crystal	symmetry	case	method	remark	result
BaLaB12	P4/mmm	-	r²SCAN	-	electric field gradient Vzz at Ba 0.05 ×10²¹ V/m²; (Vxx − Vyy)/Vzz at the Ba site 0.00; absolute value of eQV_zz/h at the barium nucleus 0.289 MHz; highest ν_NQR(Ba) 0.145 MHz
BaAs2O6	C2/c	at 600 K	r²SCAN	-	κL along a 2.0 W/(m·K); κ_lat (b axis) 1.8 W/(m·K); phonon thermal conductivity parallel to c 3.1 W/(m·K)
Sc₈ZrP₆	R-3	1.5 GPa	OFR2	-	average volume per atom 19.9 Å³ per atom
Ti6MnAs2	P-62m	-	r²SCAN	-	imaginary part of the interband dielectric function at 0.5 eV 66; imaginary part of the interband dielectric function at 0.75 eV 53; imaginary part of the interband dielectric function at 1 eV 38; imaginary part of the interband dielectric function at 1.25 eV 37; imaginary part of the interband dielectric function at 1.5 eV 34; imaginary part of the interband dielectric function at 2 eV 21
La5Au2N2	Ima2	-	r²SCAN+rVV10	-	Drude plasma frequency 2.05 eV; rms band velocity at the Fermi level 2.59 ×10⁵ m/s; ρλ 33.3 ×10⁻¹⁶ Ω m²; ωp,min 1.37 eV; ħω_p (max) 2.48 eV; figure of merit ρλ along the optimal transport axis 24.4 ×10⁻¹⁶ Ω m²
In₃BN₂P₂	P3m1	6 GPa	HSE	-	DOS within ~0.2 eV of EF 0.051 states/eV per atom
Fe₃Co₂Mn	P-3m1	-	MACE-MPA-0 (machine-learned potential)	-	average volume per atom 11.5 Å³ per atom
junction between In₀.₃₁₂₅Al₀.₆₂₅Ga₀.₀₆₂₅Sb and AlSb, coherently strained to (001)-oriented GaSb	-	-	HSE06 + spin-orbit coupling	-	Ec(AlSb) - Ec(In₀.₃₁₂₅Al₀.₆₂₅Ga₀.₀₆₂₅Sb) 0.002 eV; Ev(In₀.₃₁₂₅Al₀.₆₂₅Ga₀.₀₆₂₅Sb) - Ev(AlSb) 0.259 eV; calculated band gap of In₀.₃₁₂₅Al₀.₆₂₅Ga₀.₀₆₂₅Sb 1.195 eV; calculated band gap of AlSb 1.456 eV
GaAl₂P₂Sb	I-4m2	-	vdW-DF-cx	without LO-TO splitting	ω_max(Γ) 413 cm^-1
Sc₂MgZrC	P4/mmm	-	r²SCAN	-	shear modulus μ 74.9 GPa; E 179 GPa; Poisson ratio 0.20; ρ_calc 3.71 g/cc; bulk modulus B 98.8 GPa; universal elastic anisotropy (AU) 0.03
CsGa₂H₃P₂O₁₀	P2₁/c	-	r²SCAN	-	effective electron mass in the b direction 0.42 m0; conduction-band effective mass at 9° from the a axis 0.48 m0; electron effective mass in a direction tilted 9 degrees from the perpendicular to the ab plane 0.58 m0
GaNH2	P3m1	-	r²SCAN+rVV10	-	ΔE(VB1–VB2) 0.00 eV
CsAuO₂	Cmcm	-	GGA-PBEsol	-	highest Gamma-point phonon wavenumber of the calculated cell 595.8 cm^-1
Pr4Mg5Ge6	Cmc21	-	r²SCAN	4f moments left out	net spin moment 0.00 μB per atom
Na₂SrUS₄	I-4m2	-	r²SCAN	-	magnitude of the U spin magnetic moment with spin-orbit coupling 1.83 Bohr magnetons; total spin mag. moment incl. SO coupling 1.92 μB per formula unit
Sr2In2Ge3	C2/m	-	r²SCAN	-	bulk modulus B 44 GPa
3C-SiC	F-43m	-	HSE	-	valence-band Nv*K* at the HSE06 level 8.5; mh* in the lightest direction (HSE06) 0.68 m0; HSE06-calculated hole mass mh along the highest-mass direction 0.68 m0; min[E_VB1(k) − E_VB2(k)] for the top two valence bands near the VBM (HSE06) 0.00 eV; assured hole Fermi surface complexity factor (HSE06) 8.5; assured hole density-of-states effective mass (HSE06) 2.83 m0
PtCu₃Ag₂	P-3m1	-	r²SCAN+rVV10	-	average volume per atom 14.0 Å³ per atom
Sc₂RhPd	P4/mmm	-	r²SCAN	-	heat of formation -0.98 eV/atom
LiCu₂O₂	Pnma	-	r²SCAN+U	-	E_hull 0.0 meV/atom; ρ_calc 5.50 g/cc
TaNbB₂	Amm2	-	r²SCAN	-	width of the photon-energy range with hyperbolic dispersion 0.00 eV; average interband ε₂ between 800 and 2500 nm 34
SnSi₅P₈	Pm	-	PET-MAD-S 1.6 (machine-learned potential)	-	lowest optical phonon frequency at Γ (imaginary shown as negative) -91.35 cm^-1
AuCrSe₄	P2/m	300 K	r²SCAN	-	phononic part of the thermal conductivity 12 W/(m·K); kL (no isotope scattering) 12 W/(m·K); κL at 100 nm grain size 6.8 W/(m·K); lattice thermal diffusivity (D_lat) 6.8 mm²/s; heat capacity at constant volume (Cv) 1.73 MJ/(m³ K); specific-heat-weighted anharmonic phonon linewidth in percent of frequency 0.65
CdMnSe₂	P3m1	-	HSE	-	calculated smallest direct gap 2.31 eV
KNaTa₂O₆	Amm2	(001) in-plane biaxial strain of +1.5%	GGA-PBEsol	-	maximum first-shell bond length around potassium 2.858 Å; perpendicular strain ε⊥ along the (001) normal -1.049 %
RbTlSe₅	Cm	-	r²SCAN+rVV10	-	calculated lowest direct bandgap including spin-orbit interaction 0.95 eV
PbCl₂F	I4/mmm	-	PET-MAD-S 1.6 (machine-learned potential)	-	highest Gamma-point phonon wavenumber of the calculated cell 395.8 cm^-1
Ba2PtSi	R3m	-	r²SCAN	-	DOS within ~0.4 eV of EF 0.727 states/eV per atom
olivine-type CaMnGeO₄	-	-	r²SCAN+U and HSE06	-	band center of the strongest IR absorption 338 cm^-1; IIR of the strongest band 572 km/mol; total infrared intensity 3810 km/mol; wavenumber of the highest-lying longitudinal polar phonon 814 cm^-1
Ba₄Cu₃SnO₉	Pm-3n	-	r²SCAN+U	-	maximum spin moment within an atomic sphere 0.57 Bohr magnetons; average spin splitting in the highest 1 eV of occupied states 0.020 eV; mean spin splitting ⟨ΔEs⟩ of the empty bands (lowest 1 eV) 0.037 eV
LaEuPd₂	Amm2	-	r²SCAN	-	europium 4f occupation number per atom 6.8; band center ε_4f − EF of occupied Eu states -0.36 eV; palladium 4d occupation number per atom 9.3; band center ε_4d − EF of occupied Pd states -3.23 eV
Ca₂PdPt₂	Immm	-	r²SCAN	-	bulk resistivity at room temperature 17.0 μΩ-cm